First-principles data

ScAsTe (Pnma), (1 0 3) surface plane / r²SCAN / specific surface energy: 0.61 J m-2
GaCoTh (C2/m), (0 0 1) surface plane, spin polarisation off / r²SCAN / specific surface energy: 1.25 J m-2
monoclinic Ti3Bi4O12, (0 1 0) surface plane, terminated by 2 O, with 2 O and O beneath / r²SCAN / specific surface energy: 1.06 J m-2
AlWSi (Fdd2), (1 1 3) surface plane / r²SCAN / specific surface energy: 2.18 J m-2